Er5Si4 [P21/c] | DFT-r2SCAN | average atomic basin volume of erbium from Bader analysis 17.2 Å³ | average atomic basin volume of silicon from Bader analysis 29.0 Å³
monoclinic ytterbium orthoniobate | r2SCAN and HSE06 | strongest infrared line wavenumber 570 cm^-1 | absolute infrared intensity of the most intense band 1606 km/mol | combined IR intensity of all vibrational modes 6725 km/mol | highest longitudinal-optic (LO) polar mode frequency 856 cm^-1
Ba<sub>2</sub>Ag<sub>3</sub>In<sub>4</sub>Sn [P-4m2, No. 115] | DFT-r2SCAN | ρλ product along the least favorable axis 36.1 ×10⁻¹⁶ Ω m²
Ca<sub>3</sub>Pd<sub>3</sub>Pt [Cmcm, No. 63] | DFT-r2SCAN | Im ε<sub>inter</sub> at ħω = 0.5 eV 46 | Im ε<sub>inter</sub> at ħω = 0.75 eV 28 | Im ε<sub>inter</sub> at ħω = 1 eV 27 | Im ε<sub>inter</sub> at ħω = 1.25 eV 19 | Im ε<sub>inter</sub> at ħω = 1.5 eV 16 | Im ε<sub>inter</sub> at ħω = 2 eV 15